Computed values

We ran r2SCAN+U on Ba2Cu2PtO6 (Cm) and found that its Néel point is 27 K, its MFA critical temperature Tc is 42 K, its θCW is 18 K, its bandwidth of the spin-wave dispersion is 35 meV, its maximum magnon velocity v_max is 5.9 km/s and its lowest magnon propagation speed is 1.4 km/s.

When strontium on the magnesium site in strontium magnesium molybdate (I4/m) (in the growth that favours it most) is calculated with r2SCAN with HSE06 band edges, the formation energy with the Fermi level at midgap is 2.35 eV.

We ran r2SCAN with HSE06 band edges on a nitrogen dopant on an oxygen site in ilmenite-type zinc metatitanate (remark: further charges may be stable) and found that its zero-phonon line (ZPL) for electron capture at q = 0 is 2.95 eV, its lattice reorganization energy λ (e⁻ capture, initial q = 0) is 1.02 eV, its mean energy of the phonons coupled to electron capture by a center of charge 0 is 62 meV, its HR factor S, lower limit (e⁻ capture, charge state 0) is 16.6, its classical ΔEb for nonradiative electron capture at charge 0 is 0.91 eV and its Eem (radiative e⁻ capture, initial charge 0) is 1.93 eV.

We ran r²SCAN on AcScGeO5 (C2/c) and found that its ΔEf is -3.1 eV/atom.